Simulation summary

crystal & space group & system & functional & remark & result \\
\hline
Ru5MnSc6 & Immm, no. 71 & (0 1 1) surface & DFT (r2SCAN) & on (011), with the saddle 0.78 eV below the gas & H2O dissociation barrier starting from the gas-phase molecule at the r2SCAN level 0.00 eV \\
AlPt8PdCo4Fe2 & P4/mmm, no. 123 & (1 1 4) surface & DFT (r2SCAN) & on (114) & H2O dissociation barrier starting from the gas-phase molecule at the r2SCAN level 0.00 eV \\
MoTa2Ti3B4 & Amm2, no. 38 & (0 0 1) surface & DFT (r2SCAN) & on the first side of (001), with the saddle 1.42 eV below the gas & H2O dissociation barrier starting from the gas-phase molecule at the r2SCAN level 0.00 eV \\
Au2Os2TiHf2 & I4/mmm, no. 139 & (0 0 1) surface & DFT (r2SCAN) & on (001), next to Au & H2O dissociation barrier starting from the gas-phase molecule at the r2SCAN level 1.39 eV; r²SCAN barrier height ΔE‡ for dissociating adsorbed H2O 1.59 eV; r²SCAN transition state energy for dissociative chemisorption of H2O 1.39 eV \\